B<sub>4</sub>P<sub>3</sub>Sb (space group P3m1), uniaxially strained by +1% along [1-100] / GFN1-xTB (tight binding) / lowest zone-center optical phonon frequency (negative if imaginary) 88.85 cm^-1
Rb4TeSeS4 (space group Cm) / GGA-PBEsol / lowest zone-center optical phonon frequency (negative if imaginary) 48.79 cm^-1
Zr<sub>4</sub>B<sub>2</sub>TeSe (space group P-6m2) / MACE-MPA-0 (machine-learned potential) / lowest zone-center optical phonon frequency (negative if imaginary) 90.04 cm^-1
LiVCoAl (space group F-43m), (001) plane strained biaxially by +2.4% / vdW-DF-cx / lowest zone-center optical phonon frequency (negative if imaginary) 217.6 cm^-1